DFT-PBEsol predicts that MgZn₂S₃ (space group P3m1, no. 156) has a unit cell volume (Z = 1) of 121.8 Å³.

DFT (r2SCAN) gives Ni3Ga3Ge2 (space group R3m) a cell volume (hexagonal axes) of 339.6 Å³ and a number of atoms in the cell of 24.

GFN1-xTB (tight binding) gives Ga₅SbAs₆ (space group P3m1, no. 156) a unit-cell volume (12 atoms) of 298.8 Å³.

hybrid DFT (HSE06) gives ordered Mg₀.₅Hg₀.₅O (space group P6₃/mmc, no. 194) a unit cell volume of 107.4 Å³ and a number of atoms in the cell of 8.

DFT-PBEsol gives Cd₄As₃P₅ (space group P1, no. 1) a cell volume V of 291.8 Å³ and a number of formula units Z of 1.

rVV10 predicts that HfNi₂B₂ (space group I4/mmm, no. 139) has a unit cell volume (10 atoms) of 104.0 Å³ and a volume per atom of 10.40 Å³.

MACE-MPA-0 (machine-learned potential) predicts that V₆PtPd (space group P4/mmm, no. 123) has a conventional cell volume of 110.5 Å³ and a number of formula units Z of 1.

PET-OMAD-S (machine-learned potential) predicts that RhIrAl₂ (space group P4/mmm, no. 123) has a volume of the unit cell (4 atoms) of 52.90 Å³ and a volume per atom of 13.23 Å³.

DFT (r2SCAN) gives BaPbTi₂O₆ (space group Amm2, no. 38) a unit cell volume of 258.3 Å³ and a number of atoms in the cell of 20.

DFT (LDA) predicts that β-Sb₂Te₃ (space group C2/m, no. 12) has a unit-cell volume (Z = 4) of 621.7 Å³.

DFT-PBEsol predicts that ScRuGa (space group Imma, no. 74) has a volume of the unit cell of 192.7 Å³ and a number of formula units Z of 4.

DFT-PBEsol predicts that CaPtAs (space group P-6m2, no. 187) has a conventional cell volume of 62.56 Å³ and a number of formula units Z of 1.

revPBE predicts that SiIn (space group Fm-3m, no. 225) has a unit cell volume (Z = 4) of 185.6 Å³.

r2SCAN+rVV10 gives Li₂TeCl₆ (space group P-31m, no. 162) a volume of the conventional unit cell of 206.8 Å³, a number of atoms in the cell of 9 and a volume per atom of 22.98 Å³.

r2SCAN+U+rVV10 predicts that CuMg4O5 (space group C2/m) has a unit cell volume of 185.6 Å³ and a number of formula units Z of 2.

DFT (r2SCAN) gives MgZn₂O₃ (space group P-3m1, no. 164) a unit cell volume of 57.48 Å³ and a number of atoms in the cell of 6.